DFT results

Within r²SCAN, TaNb5Sn2 in P-4m2, No. 115 is found to have a Ta 5d orbital occupancy per atom of 4.0, a tantalum 5d band centre (filled states only, Fermi level at zero) of -1.79 eV, a Nb 4d orbital occupancy per atom of 4.3, a niobium 4d band centre (filled states only, Fermi level at zero) of -1.78 eV, a Sn 5s orbital occupancy per atom of 1.2 and a tin 5s band centre (filled states only, Fermi level at zero) of -8.36 eV.
PbCuCo2F8 in Cmmm, No. 65 was studied in r2SCAN+U, where its Co 3d orbital occupancy per atom equals 7.1, its Co 3d-band center vs. VBM (occupied states) equals -2.43 eV, its F 2p orbital occupancy per atom equals 5.7 and its F 2p-band center vs. VBM (occupied states) equals -4.04 eV.
Tl3Rh3NpS8 in R-3m, No. 166 was studied in r²SCAN, where its Tl 6s orbital occupancy per atom equals 1.8, its thallium 6s band centre (filled states only, Fermi level at zero) equals -5.42 eV, its Tl 6p orbital occupancy per atom equals 0.9, its Rh 4d orbital occupancy per atom equals 7.8, its rhodium 4d band centre (filled states only, Fermi level at zero) equals -2.85 eV and its Np 6d orbital occupancy per atom equals 2.4.
Ti2Ta2Co in I4/mmm, No. 139 was studied in r²SCAN, where its Ti 3d orbital occupancy per atom equals 2.9, its titanium 3d band centre (filled states only, Fermi level at zero) equals -1.57 eV, its Ta 5d orbital occupancy per atom equals 4.1, its tantalum 5d band centre (filled states only, Fermi level at zero) equals -1.80 eV, its Co 3d orbital occupancy per atom equals 7.8 and its cobalt 3d band centre (filled states only, Fermi level at zero) equals -2.29 eV.
C12H10O4S2 in P-1, No. 2 was studied in r2SCAN+rVV10, where its S 3p orbital occupancy per atom equals 3.7 and its S 3p-band center vs. VBM (occupied states) equals -3.76 eV.
K2TlSeS in P21/m, No. 11 was studied in r2SCAN+rVV10, where its K 3p orbital occupancy per atom equals 6.0, its potassium 3p band centre (filled states only, Fermi level at zero) equals -14.43 eV, its Tl 6s orbital occupancy per atom equals 1.5, its thallium 6s band centre (filled states only, Fermi level at zero) equals -5.97 eV, its Tl 6p orbital occupancy per atom equals 1.5 and its Se 4p orbital occupancy per atom equals 4.7.
Within r²SCAN, Ti2AuGa in P4/mmm, No. 123 is found to have a Ga 4p orbital occupancy per atom of 2.5 and a gallium 4p band centre (filled states only, Fermi level at zero) of -3.29 eV.
NbFe4Ni in F-43m, No. 216 was studied in r²SCAN, where its Nb 4d orbital occupancy per atom equals 4.4, its niobium 4d band centre (filled states only, Fermi level at zero) equals -2.77 eV, its Fe 3d orbital occupancy per atom equals 6.8, its iron 3d band centre (filled states only, Fermi level at zero) equals -2.66 eV, its Ni 3d orbital occupancy per atom equals 8.8 and its nickel 3d band centre (filled states only, Fermi level at zero) equals -2.10 eV.